First-principles data

When CeScSi (I4/mmm) is calculated with HSE06 (remark: doubtful), the conventional cell volume is 298.8 Å³, the number of atoms in the cell is 12 and the volume per atom is 24.90 Å³.

When AsN (Cm) is calculated with rev-vdW-DF2, the conventional cell volume (Z = 4) is 192.1 Å³ and the volume per atom is 24.01 Å³.

We ran r2SCAN+rVV10 on HfSe2Cl12 (Fdd2) and found that its conventional cell volume is 3148 Å³, its number of atoms in the cell is 120 and its volume per atom is 26.23 Å³.

We ran PBE on ordered Cd₀.₈Zn₀.₂Te (Imm2) and found that its conventional cell volume (20 atoms) is 695.9 Å³.

We ran r²SCAN on PbSnO₃ (P3̄1c) and found that its conventional cell volume is 348.6 Å³, its number of formula units Z is 4 and its volume per atom is 17.43 Å³.

When H₆Si₂O (P2₁) is calculated with r2SCAN+D4, the conventional cell volume is 209.7 Å³ and the number of atoms in the cell is 18.

We ran r²SCAN on Er₂CoAl₄Ge₂ (I4/mmm) and found that its conventional cell volume (18 atoms) is 321.8 Å³ and its volume per atom is 17.88 Å³.

When AlGa₂P₃ (Cmc2₁) is calculated with PBE, the conventional cell volume (Z = 4) is 500.5 Å³.

We ran r2SCAN+rVV10 on Mg₂(SO₄)S (Pna2₁) and found that its conventional cell volume is 499.5 Å³, its number of atoms in the cell is 32 and its volume per atom is 15.61 Å³.

We ran r²SCAN on Na₂LiB₃O₆ (C2/c) and found that its conventional cell volume is 490.1 Å³, its number of atoms in the cell is 48 and its volume per atom is 10.21 Å³.

When Mg₂ZnO₃ (I4/mmm) is calculated with rigid-ion Morse (force field), the conventional cell volume (Z = 2) is 112.4 Å³ and the volume per atom is 9.369 Å³.

We ran MACE-MPA-0 (machine-learned potential) on B₅N₂P₂As (Cm) and found that its conventional cell volume (20 atoms) is 196.5 Å³ and its volume per atom is 9.825 Å³.

When C40 NbSi₂ (P6₂22) is calculated with r²SCAN, the conventional cell volume is 131.0 Å³ and the number of atoms in the cell is 9.

When LuPdCuSn (F4̄3m) is calculated with r2SCAN+SOC, the conventional cell volume (Z = 4) is 285.7 Å³ and the volume per atom is 17.86 Å³.

We ran PBEsol on zinc blende CdTe (F4̄3m) and found that its conventional cell volume is 273.8 Å³ and its number of atoms in the cell is 8.

When Nb2CP (P63/mmc) is calculated with r²SCAN, the conventional cell volume is 109.3 Å³, the number of atoms in the cell is 8 and the volume per atom is 13.66 Å³.